{"formula": "amorphous ZrYOx (Zr:Y = 93:7)", "xc": "r2SCAN+rVV10", "remark": "a learned potential made the glass; this method failed its lab check; its conductivities tend to be low", "Allen-Feldman thermal conductivity (100 K) [W/(m K)]": 0.514, "Allen-Feldman thermal conductivity (150 K) [W/(m K)]": 0.735, "Allen-Feldman thermal conductivity (200 K) [W/(m K)]": 0.891, "Allen-Feldman thermal conductivity (250 K) [W/(m K)]": 0.998, "Allen-Feldman thermal conductivity (400 K) [W/(m K)]": 1.16, "Allen-Feldman thermal conductivity (500 K) [W/(m K)]": 1.21}
{"formula": "γ-molybdenum monocarbide", "case": "substitutional Gd on the Mo site, 1 out of 18", "xc": "DFT-PBEsol", "lattice constant a [Å]": 2.918, "lattice constant c [Å]": 2.823, "mean distance from the doped site to its 6 nearest neighbours [Å]": 2.340, "change in volume per atom [%]": 2.477}
{"formula": "Mg6CuAg5", "sg": "Cmmm", "xc": "DFT-r2SCAN", "reflectance (450 nm) [%]": 83, "reflectance (550 nm) [%]": 79, "reflectance (633 nm) [%]": 66, "reflectance (650 nm) [%]": 66}
{"formula": "Ir4Al8B", "sg": "I41/acd", "xc": "DFT-r2SCAN", "mean Bader charge (Ir) [e]": -4.04, "mean Bader charge (Al) [e]": 2.02, "mean Bader charge (B) [e]": 0.02}
{"formula": "erbium(III) sulfide (Er2S3)", "sg": "P2_1/m", "xc": "r2SCAN shifted to the HSE06 gap", "remark": "4f levels left out", "computed onset above band gap [eV]": 0.61, "onset of direct absorption at 10 per μm [eV]": 3.73, "direct absorption at 589 nm [per μm]": 0.020, "efficiency of an ideal solar cell 0.5 μm thick by direct absorption [%]": 8.9}
{"formula": "C6H14N8O2", "sg": "C2/c", "xc": "r2SCAN+rVV10 shifted to the HSE06 gap", "refractive index at 589 nm (nearly perpendicular to the bc plane)": 1.49, "refractive index at 589 nm (at 6° from c)": 1.71, "refractive index at 589 nm (along b)": 1.72}
{"formula": "Cs2CmF6", "sg": "P-3m1", "xc": "r2SCAN shifted to the HSE06 gap", "computed onset above band gap [eV]": 0.93, "onset of direct absorption at 10 per μm [eV]": 4.28, "direct absorption at 589 nm [per μm]": 0.00, "efficiency of an ideal solar cell 0.5 μm thick by direct absorption [%]": 1.6}
{"formula": "La3Au5Zn6", "sg": "Immm", "xc": "DFT-r2SCAN", "plasma frequency [eV]": 3.84, "rms Fermi velocity [×10⁵ m/s]": 5.04, "resistivity times mean free path [×10⁻¹⁶ Ω m²]": 18.4, "lowest plasma frequency [eV]": 3.18, "highest plasma frequency [eV]": 4.68, "resistivity times mean free path along best axis [×10⁻¹⁶ Ω m²]": 13.1}
{"formula": "Ba5As2OS", "sg": "Cmc2_1", "xc": "r2SCAN+rVV10", "energy above hull [meV/atom]": 36, "cohesive energy [eV/atom]": 4.49, "density [g/cm³]": 5.03}
{"formula": "YAu2Al5", "sg": "Immm", "xc": "DFT-r2SCAN", "interband ε2 (0.5 eV)": 26, "interband ε2 (0.75 eV)": 28, "interband ε2 (1 eV)": 31, "interband ε2 (1.25 eV)": 30, "interband ε2 (1.5 eV)": 33, "interband ε2 (2 eV)": 34}
{"formula": "Ag2Au4Zn9", "sg": "P-3m1", "xc": "DFT-r2SCAN", "formation energy [eV/atom]": -0.12}
{"formula": "MgCd3Te3S", "sg": "Cm", "xc": "PET-MAD-S 1.6 (machine-learned potential)", "volume [Å³/atom]": 32.0}